Simulation summary

With DFT-PBEsol, we obtain for hexagonal tungsten carbide [P-6m2] (uniaxially strained by +2.4% along [0001]) a lowest q = 0 optical phonon frequency ν<sub>opt</sub> (minus sign if imaginary) of 539.9 cm^-1.

Calculations on HfTaNbC3 [I4mm] with DFT (r2SCAN) yield a room-temperature resistivity of 27.4 micro-ohm cm.

Calculations on the NbSi<sub>2</sub>–CdSe(000-1) interface with r²SCAN with HSE06 band edges (remark: this method failed a lab check: a barrier's change between two contacts on one III–V crystal; this method failed a lab check: a barrier's change between two nitrides or other such compounds on Si or Ge) yield a Schottky barrier Φ<sub>n</sub> of -0.07 eV and a Schottky barrier Φ<sub>p</sub> of 1.48 eV.

With DFT (r2SCAN), we obtain for KPtAtO<sub>6</sub> [P312] an energy above the convex hull of 77 meV per atom, a ρ<sub>calc</sub> of 6.06 g/cc and a formation energy per atom including spin-orbit coupling of -0.619 eV atom⁻¹.